Q: What does r2SCAN give for L12 LuGa3 (partner: Mg(0001))?
A: The work of adhesion to Mg(0001) by r2SCAN is 1.47 J/m².